Computed values

Ba8RhAs3Br4 (R-3m); r²SCAN+rVV10; unit cell volume (hexagonal axes): 1780 Å³; number of atoms in the cell: 48; volume per atom: 37.09 Å³
orthorhombic Ti$_{6}$CCl$_{14}$ (Cmce, No. 64); r²SCAN+U; unit cell volume: 1902 Å³; number of atoms in the cell: 84
tetragonal SrAl$_{2}$SiC$_{3}$ (P4$_{2}$/mmc, No. 131); DFT-r2SCAN; unit cell volume: 180.3 Å³; number of atoms in the cell: 14; volume per atom: 12.88 Å³
tetragonal Tl$_{2}$Ba$_{2}$CaCu$_{2}$O$_{8}$ (I4/mmm, No. 139); DFT-r2SCAN; unit cell volume: 459.9 Å³; number of formula units Z: 2
cubic RbVN$_{2}$ (Fd-3m, No. 227); rev-vdW-DF2; unit cell volume: 570.5 Å³; number of atoms in the cell: 32
hexagonal Na$_{3}$Ag$_{3}$FeO$_{4}$ (P6$_{3}$mc, No. 186); PBE+U; unit cell volume (Z = 2): 392.7 Å³
tetragonal Hf$_{5}$RhNi$_{4}$ (P4/mmm, No. 123); DFT-r2SCAN; unit cell volume: 159.7 Å³; number of atoms in the cell: 10
triclinic C$_{14}$H$_{14}$N$_{4}$S$_{6}$ (P-1, No. 2); rVV10; unit cell volume (38 atoms): 436.3 Å³; volume per atom: 11.48 Å³
rhombohedral BiI$_{3}$ (R-3, No. 148); DFT-HSE06; unit cell volume (hexagonal axes): 1192 Å³; number of formula units Z: 6
FeRuIr (P2/m); DFT-r2SCAN; unit cell volume (12 atoms): 160.9 Å³; volume per atom: 13.41 Å³
cubic NbRhSb (F-43m, No. 216); HISS; unit cell volume (Z = 4): 231.5 Å³
rhombohedral LaZnGa$_{2}$ (R-3m, No. 166); PET-OMAD-S (machine-learned potential); unit cell volume (hexagonal axes, 12 atoms): 249.1 Å³
cubic LiBi (Fm-3m, No. 225); r²SCAN+rVV10; unit cell volume (8 atoms): 187.5 Å³
rock-salt PbTe (Fm-3m); PET-OMAD-S (machine-learned potential); unit cell volume: 267.2 Å³; number of formula units Z: 4
C9H18Cl2N6OS (P-1); r²SCAN+rVV10; unit cell volume: 726.7 Å³; number of formula units Z: 2
triclinic Cs$_{3}$InP$_{2}$ (P-1, No. 2); r²SCAN+rVV10; unit cell volume: 1801 Å³; number of formula units Z: 8